DFT (r2SCAN) predicts that Zr4CoP in P4/mcc has a F adsorption energy (r2SCAN) of -2.98 eV.